Calculated properties

Compound	Space group	Method	Remark	Result	measured
amorphous Si54Na30B16 oxide	-	r2SCAN+rVV10	a learned potential made the glass	density 2.26 g/cm³	-
amorphous Al-Si-O (cation ratio Al:Si = 51:49)	-	r2SCAN+rVV10	a learned potential made the glass	density 2.629 g/cm³; Young's modulus 90.910 GPa; mean coordination of the cations 4.189; mean bond length 1.716 Å; formation energy -3.044 eV/atom	-
F6GaLi3	R3, No. 146	r2SCAN+rVV10	-	density 3.59 g/cm³; energy above competing phases -16 meV/atom; cohesive energy 4.45 eV/atom	-
BaCuFeF6	P21/c	r2SCAN+U	-	density 4.78 g/cm³; energy above competing phases 80 meV/atom	-
BeGeLi2O4	Pc, No. 7	r2SCAN+rVV10	-	density 3.58 g/cm³; energy above competing phases -13 meV/atom; cohesive energy 5.23 eV/atom	-
Co3GeZr2	P63/mmc, No. 194	r²SCAN	-	density 8.48 g/cm³	-
NbO8Sb3	P-1, No. 2	PBEsol	-	density 6.05 g/cm³; energy above competing phases 3 meV/atom	-
K2Cu2Te5	Cmcm	r2SCAN+rVV10	-	density 5.37 g/cm³; energy above competing phases 7 meV/atom; cohesive energy 3.02 eV/atom; states at Fermi level 0.07 per eV per atom	-
Cd3CoO4	Pm-3m, No. 221	PBEsol	not the ground state	density 7.803 g/cm³; mean distance to the nearest neighbour 2.305 Å; lattice constant a 4.609 Å; mean distance from Cd to its 6 nearest neighbours 2.305 Å; mean distance from Co to its 6 nearest neighbours 2.305 Å	-
Mg7O64SrZn56	Cm, No. 8	r²SCAN	-	density 5.38 g/cm³; energy above competing phases 19 meV/atom; cohesive energy 3.96 eV/atom	-
B2 LaMg	Pm-3m, No. 221	r²SCAN	-	density 4.30 g/cm³; energy above competing phases -6 meV/atom; cohesive energy 2.95 eV/atom	-
Co2MnV	P4/mmm, No. 123	r²SCAN	elastically unstable	density 7.83 g/cm³	-
La6RhSb2	P-62m	r2SCAN+rVV10	-	density 7.04 g/cm³	-
CsMoO8V2	P-1, No. 2	r2SCAN+U	-	density 3.48 g/cm³	-
RhTi	Cmcm, No. 63	r²SCAN	-	density 8.510 g/cm³; mean distance to the nearest neighbour 2.635 Å; lattice constant a 6.798 Å; lattice constant b 8.197 Å; lattice constant c 4.224 Å; mean distance from the Ti site to its first shell of neighbours 2.744 Å	RhTi (phase not stated): density = 8.31 g/cm³
I3RbSr	Cmcm, No. 63	r²SCAN	-	density 3.99 g/cm³; energy above competing phases -7 meV/atom; cohesive energy 3.15 eV/atom	-
GdGeIr	Pnma, No. 62	r²SCAN	-	density 12.27 g/cm³; energy above competing phases -22 meV/atom; cohesive energy 5.95 eV/atom; states at Fermi level 0.39 per eV per atom	-
amorphous antimony-tellurium-selenium (29 at.% Sb, 63 at.% Te and 8 at.% Se)	-	r2SCAN+rVV10	a learned potential made the glass	density 5.777 g/cm³; Young's modulus 20.254 GPa; mean coordination 2.567; mean bond length 2.864 Å; formation energy 0.008 eV/atom	-
amorphous Si-P-Y-O (cation ratio Si:P:Y = 63:25:12)	-	r2SCAN+rVV10	a learned potential made the glass	density 2.662 g/cm³; Young's modulus 62.434 GPa; mean coordination of the cations 4.242; mean bond length 1.710 Å; formation energy -2.892 eV/atom	-
AlCuLiSc	F-43m, No. 216	r²SCAN	-	density 3.934 g/cm³; mean distance to the nearest neighbour 2.693 Å; lattice constant a 6.218 Å; mean distance from the Cu site to its 8 nearest neighbours 2.693 Å	-
amorphous Ta-Ga-Ti-O (cation ratio Ta:Ga:Ti = 52:26:22)	-	r2SCAN+rVV10	a learned potential made the glass	density 6.38 g/cm³	-
NbTe5	Cmcm	vdW-DF-cx	-	density 6.75 g/cm³; energy above competing phases 65 meV/atom; states at Fermi level 0.55 per eV per atom	-
CdIrO6Sr2	P21/c, No. 14	r²SCAN	-	density 7.05 g/cm³; energy above competing phases -28 meV/atom; cohesive energy 4.82 eV/atom	-
K2CeMnO4	P2/m	r2SCAN+U	-	density 4.52 g/cm³; energy above competing phases 49 meV/atom	-
Be4MnTi	F-43m, No. 216	r²SCAN	-	density 3.90 g/cm³; energy above competing phases -43 meV/atom; cohesive energy 4.15 eV/atom; states at Fermi level 0.25 per eV per atom	-
Fe6ZnAl	Amm2	r²SCAN	-	density 7.28 g/cm³	-
amorphous Si36.6Al4.1O19.6N39.8	-	r2SCAN+rVV10	a learned potential made the glass	density 2.948 g/cm³; Young's modulus 211.054 GPa; mean coordination of the cations 4.008; mean bond length 1.724 Å; formation energy -1.631 eV/atom	-
trirutile Cr2O6W	-	r²SCAN	-	density 6.85 g/cm³; energy above competing phases -14 meV/atom; cohesive energy 5.95 eV/atom	density = 6680 kg/m³
F5SnV	Immm, No. 71	r2SCAN+U	-	density 3.87 g/cm³	-
amorphous gallium-germanium-tellurium-selenium (8 at.% Ga, 13 at.% Ge, 41.1 at.% Te and 37.9 at.% Se)	-	a learned potential	-	density 4.881 g/cm³; number density 30.184 atoms/nm³; mean coordination 2.516	-
AgSiTa3	C2, No. 5	r²SCAN	-	density 13.19 g/cm³; energy above competing phases 127 meV/atom; cohesive energy 6.54 eV/atom; states at Fermi level 0.50 per eV per atom	-
amorphous La23.1Al11.1Hf7O45.2N13.5	-	r2SCAN+rVV10	a learned potential made the glass	density 6.141 g/cm³; Young's modulus 94.369 GPa; mean coordination of the cations 5.652; mean bond length 2.306 Å; formation energy -3.079 eV/atom	-